Simulation summary

compound	space group	system	functional	remark	E_surf [J/m^2]
Bi2 Cd2 Na4 O1	I4/mmm	(100) face	r²SCAN+rVV10	-	0.55
Tl3NbS4	Fdd2	(010) surface	r²SCAN+rVV10	-	0.27
Mg2Si	Pnma	(112) surface	r2SCAN	-	0.80
Cu6 Ge1 In1	P-6m2	(21-30) face	r²SCAN+rVV10	-	1.43
rhombohedral AlF3	-	(01-12) face	r2SCAN	may be polar	2.73
Co3 Fe3 Si2	R3m	(01-18) face	r2SCAN	-	2.42
Fe2Co	I4/mmm	(110) surface, 9.9 Å film	r2SCAN	-	2.70
Ca1 O8 V3	P2_1/m	(10-1) face	r²SCAN+U	-	0.46
ZrW2	Fd-3m	(311) surface	r2SCAN	-	3.11
Fe5 Mn1	F-43m	(211) face	r2SCAN	-	2.18
As1 Ge1 Te2	Pmmm	(001) face, terminated by half a plane of GeTe over AsTe	r²SCAN+rVV10	-	0.38
Al6 Tc1	Cmcm	(110) face, terminated by Al over 2 Al	r2SCAN	-	1.38
Ta5Ru6Cu	Immm	(001) surface, 6.6 Å film	rev-vdW-DF2	doubtful: it includes the strain energy of another functional's geometry	2.87
AgScO2	P63/mmc	(10-10) surface	r2SCAN	-	0.89
C13H14Cl2N2Pb	P2_1/m	(001) face, terminated by Cl over 2 H	r²SCAN+rVV10	-	0.14
C3 Mo1 N1 Ti3	R3m	(11-20) face, 6.0 Å thick	PBEsol	-	3.34
Ba1 Co2 P2	I4/mmm	(103) face	r2SCAN	-	0.93
α-MnSO4	-	(110) face, terminated by half a plane of Mn over O	r²SCAN+U	-	0.75
Hf3 O1	R-3c	(11-23) face	PBEsol	-	2.01
wurtzite-stannite Cu2HgGeS4	-	(110) face	r2SCAN	-	0.26
A15 Nb3Ga	-	(221) face	PBEsol	-	2.24
Cs2 H4 Pt1	P4_2/mnm	(100) face, 12.2 Å thick	HSE06	-	0.16
thortveitite-type Sc2Ge2O7	C2/m	(20-1) surface	r2SCAN	-	1.10
Bi1 In1 Pd2 Ti2	I-42d	(110) face, 8.8 Å thick	PBEsol	-	1.55